Calculations on a Ca antisite on the Sb site in weberite-type Ca2Sb2O7 (4d site at (0.25, 0.25, 0.75)) with r2SCAN with HSE06 band edges (remark: further charges may be stable) yield a (-2/-3) thermodynamic transition level above the valence band edge of 1.97 eV and a (-2/-3) thermodynamic transition level below the conduction band edge of 1.81 eV.
With r2SCAN, we obtain for KNaTe [P4/nmm, tetragonal] a formation energy per atom of -1.21 eV per atom.
Calculations on the (100) surface of LaMnFeSi2 [I-4m2] (4.0 Å film) with r2SCAN yield a work function Φ of 3.33 eV.
Calculations on Pd3Te2(010) [Cmcm] on top of FePt(001) [P4/mmm] with r2SCAN+rVV10 yield an interfacial work of separation of 3.29 J m⁻², a shortest interatomic distance across the interface of 2.69 Å and a contact potential difference Φ(Pd3Te2) − Φ(FePt) of 0.40 eV.
With r2SCAN+U, we obtain for Cu2V6O15 [P-1, triclinic] a bulk modulus K of 95 GPa.
With r2SCAN, we obtain for ZrPtAu [Cmcm, orthorhombic] a real part of the dielectric function at 633 nm of 14 and an imaginary relative permittivity (2nk) at 633 nm of 12.
Calculations on ordered YTe0.8Se0.2 [I4/mmm, tetragonal] with r2SCAN+rVV10 yield a real part of the dielectric function at 633 nm of -1.6 and an imaginary relative permittivity (2nk) at 633 nm of 6.3.
With r2SCAN with HSE06 band edges, we obtain for Co substituting for Mg in Ca2MgO3 [P-3m1, trigonal] an E_ZPL (hole capture, initial charge -1) of 3.90 eV, a relaxation energy for hole capture in charge state -1 of 0.99 eV, an average phonon energy for hole capture in charge state -1 of 58 meV, a S (Huang–Rhys, lower bound) for h⁺ capture at q = -1 of 17.1, a classical NMP hole-capture barrier (initial charge state -1) of 2.15 eV and a PL peak position for radiative hole capture by the -1 charge state of 2.91 eV.
With r2SCAN+U, we obtain for TlCuPuBr5 [C2/c, monoclinic] a net magnetization of 0.21 T.
Calculations on SrPtAu11 [P-1, triclinic] with MS-B86bl yield a density of electronic states g(E) within roughly 0.4 eV on either side of the Fermi level of 0.285 states/eV per atom.
With PET-MAD-S 1.6 (machine-learned potential), we obtain for MgAgCl3 [P-31m, trigonal] a V/N of 23.7 Å³/atom.
With r2SCAN, we obtain for SrIr3Cu2 [P6/mmm, hexagonal] a maximum sphere-projected spin moment of 0.42 μB.
Calculations on an amorphous P0.6Hf0.4O1.67N0.42/GaN gate stack with dielectric-dependent PBE0 (remark: a learned potential made the glass) yield a computed electronic band gap of the insulating layer of 7.020 eV.
Calculations on Ti4WC5 [R-3m, rhombohedral] with r2SCAN yield an electronic density of states at the Fermi level N(EF) of 0.20 per eV per atom.
Calculations on ScHfGe4 [Amm2] with r2SCAN yield a spectral width of the hyperbolic regime of 0.00 eV and an interband ε2 averaged over 800–2500 nm of 37.
Calculations on V3AuC [Pm-3m, cubic] with r2SCAN yield a relative change in magnetic moment per unit volumetric strain, (dM/M)/(dV/V) of 2.56 and a K of 192 GPa.
With r2SCAN, we obtain for MgSn(CO3)2 [R-3, rhombohedral] a V/N of 11.4 Å³/atom.
Calculations on Sm2O2Se [P-3m1, trigonal] with r2SCAN yield an average phonon frequency of the Sm atoms of 139 cm^-1, an average phonon frequency of the O atoms of 391 cm^-1 and an average phonon frequency of the Se atoms of 148 cm^-1.
Calculations on Cs3Ba2Ca8Ge4As2 [I4/mmm, tetragonal] with r2SCAN+rVV10 (remark: the magnetic order is undecided) yield a net magnetic moment μ of 0.04 μB/atom.
Calculations on Li2WSi2O7 [P-1, triclinic] with HSE06 yield a computed minimum vertical gap between the valence and conduction bands of 2.00 eV.
Calculations on PaPSe [I4/mmm, tetragonal] with r2SCAN yield a magnitude of ms(Pa) with SOC of 0.02 μB.
With r2SCAN+rVV10, we obtain for Cs4InBr6 [P4/mnc, tetragonal] an energy above the ground-state hull of 80 meV atom⁻¹, a cohesive energy (E_coh) of 3.03 eV per atom and a D_calc of 4.27 g/cm3.
With r2SCAN, we obtain for Na2Cr2TiSe6 [C2/m, monoclinic] a net magnetic moment μ of 0.55 μB/atom.
With r2SCAN, we obtain for Ca4ZnSi7 [P-6m2, hexagonal] a D_calc of 2.85 g/cm3, a signed distance to the hull of all other phases (positive above) of 40 meV atom⁻¹, a cohesive energy (E_coh) of 3.96 eV per atom and a total density of states (TDOS) at EF of 0.42 per eV per atom.
Calculations on SmBi2O4Br [P4/mmm, tetragonal] with r2SCAN yield an electron effective mass m* of 0.28 m_0.
With mBEEF, we obtain for IrIn2 [I4/mcm, tetragonal] a V/N of 19.8 Å³/atom.
With r2SCAN, we obtain for Sc8C3N [R-3m, rhombohedral] a signed distance to the hull of all other phases (positive above) of 2 meV atom⁻¹ and a total density of states (TDOS) at EF of 0.44 per eV per atom.
With r2SCAN, we obtain for Co in dilute solid solution in Rh [Fm-3m, cubic] (remark: it replaces Rh) a ΔH_sol (elemental solute reference) of 0.21 eV, a solution energy referenced to the solute chemical potential at saturation of 0.27 eV, a ΔV on adding the solute of -1.9 Å³ per solute atom and an impurity magnetic moment of 2.2 μB.
Calculations on Zr2TiAu [P4/mmm, tetragonal] (-0.8% (100) biaxial strain) with r2SCAN yield a density of electronic states g(E) within roughly 0.2 eV on either side of the Fermi level of 0.857 states/eV per atom, a mean Fermi velocity ⟨vF⟩ of 2.684 10⁵ m/s, a strain-induced change in total energy of 1.543 meV atom⁻¹ and a mean biaxial stress (tension positive) of -1.493 GPa.
With r2SCAN+rVV10, we obtain for BaHgO2 [R-3m, rhombohedral] a computed energy gap of 2.85 eV.
Calculations on SrCa4Mg2 [Cmmm, orthorhombic] with r2SCAN yield an absorptive part of the interband relative permittivity at 0.5 eV of 81, an absorptive part of the interband relative permittivity at 0.75 eV of 35, an absorptive part of the interband relative permittivity at 1 eV of 19, an absorptive part of the interband relative permittivity at 1.25 eV of 9.7, an absorptive part of the interband relative permittivity at 1.5 eV of 6.0 and an absorptive part of the interband relative permittivity at 2 eV of 3.6.
With r2SCAN, we obtain for Ag2CdGeS2Te2 [Fmm2] (remark: doubtful: the gap is so narrow that the bands may be crossed or inverted) a computed energy gap of 0.03 eV.